crystal; space group; method; reflectance at a wavelength of 450 nm [%]; reflectance at a wavelength of 550 nm [%]; reflectance at a wavelength of 633 nm [%]; reflectance at a wavelength of 650 nm [%]
Ti2MoZn; P4/mmm; DFT-r2SCAN; 58; 59; 58; 58